Simulation summary

crystal & symmetry & method & result \\
\hline
orthorhombic N1 Ti6 & #65 & MACE-MPA-0 (machine-learned potential) & unit cell volume 211.4 Å³; number of atoms in the cell 14 \\
cubic C1 O3 Ti4 & #221 & PBEsol & unit cell volume (Z = 1) 76.42 Å³ \\